Calculated properties

We ran r2SCAN+rVV10 on AuTlO2 in R-3m, rhombohedral and found that its unit cell volume (hexagonal axes, Z = 3) is 171.9 Å³.

When Na4SiCN4 in C2/m, monoclinic is calculated with DFT (LDA), the unit cell volume (20 atoms) is 267.9 Å³ and the volume per atom is 13.39 Å³.

We ran DFT-PBEsol on Ni2Pd11Sn3 in P4/mmm, tetragonal and found that its unit cell volume is 238.7 Å³ and its number of atoms in the cell is 16.

We ran r2SCAN+D3(BJ) on stannite Cu2CdSnS4 in I-42m, tetragonal and found that its unit cell volume is 333.5 Å³ and its number of formula units Z is 2.

We ran DFT-r2SCAN on CuPd3Te6 in R3, rhombohedral and found that its unit cell volume (hexagonal axes) is 739.2 Å³, its number of formula units Z is 3 and its volume per atom is 24.64 Å³.

We ran PET-OMat-S (machine-learned potential) on CuSnBi in F-43m and found that its unit cell volume is 301.2 Å³ and its number of atoms in the cell is 12.

When CuBiO2 in R-3m is calculated with DFT-r2SCAN, the unit cell volume (hexagonal axes) is 158.8 Å³ and the number of atoms in the cell is 12.

When L12 TiAl3 in Pm-3m, cubic is calculated with LAK, the unit cell volume is 62.60 Å³ and the number of formula units Z is 1.

When Na2SnSe3 in Cc, monoclinic is calculated with r2SCAN+rVV10, the unit cell volume (24 atoms) is 720.5 Å³.

We ran SevenNet-l3i5 (machine-learned potential) on V2CoNiGe2 in P-4m2 and found that its unit cell volume is 85.46 Å³ and its number of atoms in the cell is 6.

When Al4NAsSb2 in P3m1 is calculated with DFT-r2SCAN, the unit cell volume (Z = 1) is 180.4 Å³ and the volume per atom is 22.55 Å³.

We ran DFT-PBEsol on CuAu-type InGaAs2 and found that its unit cell volume is 101.5 Å³ and its number of formula units Z is 1.